rhombohedral ordered AlP0.5As0.5 (space group R3m, #160) by GFN1-xTB (tight binding) → volume of the unit cell (hexagonal axes) 257.3 Å³, number of atoms in the cell 12, volume per atom 21.45 Å³
B11 ZrAg (space group P4/nmm, #129) by AM05 → volume of the unit cell (4 atoms) 77.41 Å³
tetragonal Zr8Rh7Bi8 (space group P-42m, #111) by DFT (r2SCAN) → volume of the unit cell (23 atoms) 517.3 Å³
monoclinic BiNb2O6 (space group C2/m, #12) by DFT (r2SCAN) → volume of the unit cell (Z = 2) 256.0 Å³
monoclinic ScHf5N5 (space group C2/m, #12) by DFT (r2SCAN) → volume of the unit cell 275.7 Å³, number of formula units Z 2
Cu2MgTiO4 (space group C2/m) by r2SCAN+U → volume of the unit cell (16 atoms) 181.6 Å³
monoclinic lanthanum niobate by hybrid DFT (HSE06) → volume of the unit cell 334.6 Å³, number of atoms in the cell 24, volume per atom 13.94 Å³
ScTi6TaN8 (space group Fm-3m) by revTPSS → volume of the unit cell (Z = 4) 629.8 Å³, volume per atom 9.840 Å³
orthorhombic Ti2MoNi (space group Cmmm, #65) by hybrid DFT (HSE06) → volume of the unit cell (Z = 2) 116.5 Å³, volume per atom 14.56 Å³
monoclinic C2H8N2 (space group P21/c, #14) by rVV10 → volume of the unit cell 166.7 Å³, number of formula units Z 2, volume per atom 6.945 Å³
orthorhombic NbV6W5 (space group Immm, #71) by DFT (r2SCAN) → volume of the unit cell 350.4 Å³, number of atoms in the cell 24, volume per atom 14.60 Å³
tetragonal ordered Sr0.5Ca0.5FeO2 (space group I-42m, #121) by r2SCAN+U+rVV10 → volume of the unit cell (16 atoms) 210.6 Å³